Simulation summary

Within r2SCAN with HSE06 band edges, a Mg_{Er} center in xenotime ErPO₄ (remark: further charges may be stable) is found to have a unpaired electrons outside 4f shells (charge 0) of 1 and a unpaired electrons outside 4f shells (charge -1) of 0.00. Within r2SCAN with HSE06 band edges, a Ho_{Sr} center in SrMg₂S₃ [P3̄m1, no. 164] (remark: further charges may be stable) is found to have a unpaired electrons outside 4f shells (charge +1) of 0.00 and a unpaired electrons outside 4f shells (charge 0) of 1. Dy replacing Ag in AgCoO₂ (silver cobaltite) [P6₃/mmc, hexagonal] (site 2c at 1/3 2/3 0.25) was studied in r2SCAN with HSE06 band edges, where its unpaired electrons outside 4f shells (charge +1) equals 1. Within r2SCAN with HSE06 band edges, Er vacancy in NaErS2 [R-3m] (remark: further charges may be stable) is found to have a unpaired electrons outside 4f shells (charge +3) of 0.00, a unpaired electrons outside 4f shells (charge +1) of 0.00, a unpaired electrons outside 4f shells (charge -2) of 1 and a unpaired electrons outside 4f shells (charge -3) of 0.00. Within r2SCAN with HSE06 band edges, a Prᵢ center in Pr₂(HPO₃)₃·H₂O [P2₁/c, no. 14] is found to have a unpaired electrons outside 4f shells (charge -3) of 0.00.